Simulation summary

formula, space group, system, theory, binding energy from the valence band top [eV], binding energy shift [eV], initial state part of the shift [eV], screening part of the shift [eV]
chalcopyrite AgGaSe₂, "I-42d, tetragonal", "Se 3d core electrons, reference: 2H-NbSe2, in space group 194", r²SCAN, 53.83, 0.73, 0.15, 0.58
Ta₂Ni₃S₈, "Pbam, orthorhombic", "Ni 2p core electrons, reference: NiAl, in space group 221", r²SCAN, 853.07, 0.27, -0.09, 0.35